DFT results

At the r²SCAN+rVV10 level, PdSeBr (space group P42/mmc) shows a D_calc of 6.20 g/cc, a formation energy with respect to competing phases of -29 meV per atom, a cohesive energy of the solid of 3.28 eV per atom and a total DOS at the Fermi energy of 0.27 per eV per atom.
According to r²SCAN+rVV10, α-cobalt(II) iodide has a D_calc of 5.66 g/cc and a cohesive energy of the solid of 2.88 eV per atom. When CoI2 (P-3m1) is measured, the density is 5860 kg/m³, or 5.86 g/cm³ (298 K) and the cohesive energy is 2.52 eV per atom (heats of formation).
At the r²SCAN+rVV10 level, Na5BaHg2 (space group P4/mmm) shows a D_calc of 4.21 g/cc, a formation energy with respect to competing phases of 23 meV per atom, a cohesive energy of the solid of 1.37 eV per atom and a total DOS at the Fermi energy of 0.48 per eV per atom.
According to DFT-r2SCAN, tetragonal yttrium oxyfluoride has a D_calc of 5.14 g/cc, a formation energy with respect to competing phases of 17 meV per atom and a cohesive energy of the solid of 6.81 eV per atom. Measurements on YOF (phase not stated) find a density of 5.18 g/cm³.
According to DFT-r2SCAN, AcInSi (space group No. 74) has a D_calc of 7.40 g/cc, a cohesive energy of the solid of 4.15 eV per atom and a total DOS at the Fermi energy of 0.221 per eV per atom.
According to DFT-r2SCAN, strontium aluminum fluoride (space group No. 62) has a D_calc of 3.41 g/cc and a cohesive energy of the solid of 5.41 eV per atom.
According to DFT-PBEsol, NbW (space group No. 221) has a D_calc of 13.96 g/cc, a mean distance to the closest neighbouring atom of 2.775 Å, a cell parameter a of 3.205 Å and an average of the 8 shortest interatomic distances from the Nb site of 2.775 Å.
According to r²SCAN+U, double perovskite CrFeLa2O6 (space group No. 14) has a D_calc of 6.65 g/cc and a formation energy with respect to competing phases of 9 meV per atom.
According to r²SCAN+rVV10, Bi2Br9K3 (space group No. 150) has a D_calc of 4.02 g/cc, a formation energy with respect to competing phases of 55 meV per atom and a cohesive energy of the solid of 2.82 eV per atom.
At the DFT-r2SCAN level, RhIr3Al4 (space group P4/mmm) shows a D_calc of 12.24 g/cc, a formation energy with respect to competing phases of 0 meV per atom, a cohesive energy of the solid of 6.22 eV per atom and a total DOS at the Fermi energy of 0.19 per eV per atom.
According to DFT-r2SCAN, ZnHfN2 (space group P3m1) has a D_calc of 9.37 g/cc, a formation energy with respect to competing phases of -69 meV per atom and a cohesive energy of the solid of 5.53 eV per atom.
According to DFT-r2SCAN, BiLu2O2 (space group No. 139) has a D_calc of 10.33 g/cc, a formation energy with respect to competing phases of -49 meV per atom, a cohesive energy of the solid of 6.19 eV per atom and a total DOS at the Fermi energy of 0.11 per eV per atom.
At the r²SCAN+rVV10 level, Ag4I3Cl (space group Pm-3m) shows a D_calc of 6.69 g/cc, a formation energy with respect to competing phases of 31 meV per atom and a cohesive energy of the solid of 2.63 eV per atom.
According to r²SCAN+D4, WOF4 (space group P-1) has a D_calc of 5.37 g/cc. In experiments on WOF4 (phase not stated), the density is 5.07 g/cm³.
At the DFT-r2SCAN level, Gd2InPt2 (space group No. 127) shows a D_calc of 12.12 g/cc, a formation energy with respect to competing phases of 26 meV per atom, a cohesive energy of the solid of 5.50 eV per atom and a total DOS at the Fermi energy of 0.61 per eV per atom.
According to r²SCAN+rVV10, cesium metagermanate (space group No. 12) has a D_calc of 4.50 g/cc and a cohesive energy of the solid of 4.27 eV per atom.
According to DFT-r2SCAN, B3FO4 (space group No. 33) has a D_calc of 3.06 g/cc, a formation energy with respect to competing phases of 22 meV per atom and a cohesive energy of the solid of 6.45 eV per atom.
According to rev-vdW-DF2, germanium tetraiodide (space group No. 217) has a D_calc of 3.93 g/cc and a formation energy with respect to competing phases of 48 meV per atom. In experiments on GeI4 (cubic, Pa-3), the density is 4.32 g/cm³.
According to r²SCAN+rVV10, Cl9Ge3KRb2 (space group No. 11) has a D_calc of 2.86 g/cc, a formation energy with respect to competing phases of 0 meV per atom and a cohesive energy of the solid of 3.33 eV per atom.
At the DFT-r2SCAN level, Bi2NTi6 (space group No. 164) shows a D_calc of 7.92 g/cc, a cohesive energy of the solid of 4.75 eV per atom and a total DOS at the Fermi energy of 0.88 per eV per atom.
At the DFT-r2SCAN level, barium tellurite (space group No. 160) shows a D_calc of 5.90 g/cc, a formation energy with respect to competing phases of 111 meV per atom and a cohesive energy of the solid of 4.55 eV per atom.
At the DFT-HSE06 level, CaFe11O16 (space group No. 115) shows a D_calc of 4.90 g/cc.
According to r²SCAN+rVV10, TlScZrS4 (space group C2/m) has a D_calc of 4.71 g/cc and a cohesive energy of the solid of 5.21 eV per atom.
According to DFT-r2SCAN, HfRu3B (space group P4/mbm) has a D_calc of 12.26 g/cc, a cohesive energy of the solid of 6.82 eV per atom and a total DOS at the Fermi energy of 0.30 per eV per atom.
At the DFT-PBEsol level, BaF4Sr (space group No. 123) shows a D_calc of 4.742 g/cc, a mean distance to the closest neighbouring atom of 2.547 Å, a mean Sr–neighbor distance (8 nearest neighbors) of 2.531 Å and a mean Ba–neighbor distance (8 nearest neighbors) of 2.625 Å.
At the r²SCAN+U level, cobalt tetrafluoride (space group No. 66) shows a D_calc of 3.18 g/cc.
According to DFT-PBEsol, BPSe4 (space group No. 82) has a D_calc of 4.434 g/cc, a mean distance to the closest neighbouring atom of 2.086 Å, a cell parameter a of 5.619 Å, a lattice parameter c of 8.483 Å and an average of the 2 shortest interatomic distances from the Se site of 2.152 Å.
According to r²SCAN+rVV10, CsKO (space group No. 216) has a D_calc of 4.09 g/cc, a formation energy with respect to competing phases of 68 meV per atom and a cohesive energy of the solid of 2.65 eV per atom.
At the DFT-PBE level, FePd2Sc3Y3 (space group No. 189) shows a D_calc of 5.53 g/cc, a cohesive energy of the solid of 4.59 eV per atom and a total DOS at the Fermi energy of 1.39 per eV per atom.
According to DFT-r2SCAN, thallium oxyfluoride (space group No. 129) has a D_calc of 9.75 g/cc, a formation energy with respect to competing phases of 114 meV per atom, a cohesive energy of the solid of 3.22 eV per atom and a total DOS at the Fermi energy of 0.09 per eV per atom. When TlOF (cubic, I213) is measured, the density is 9.9 g/cm³.
At the DFT-PBEsol level, GeHfS2SiZr (space group No. 115) ((2+2) SL) shows a D_calc of 7.206 g/cc, a mean distance to the closest neighbouring atom of 2.604 Å, a cell parameter a of 3.550 Å, a lattice parameter c of 15.89 Å, a mean Zr–neighbor distance (9 nearest neighbors) of 2.739 Å and a mean Hf–neighbor distance (9 nearest neighbors) of 2.722 Å.
At the DFT-r2SCAN level, Y2Co9Ni6Cu2 (space group P63/mmc) shows a D_calc of 8.29 g/cc, a formation energy with respect to competing phases of 47 meV per atom, a cohesive energy of the solid of 4.66 eV per atom and a total DOS at the Fermi energy of 0.58 per eV per atom.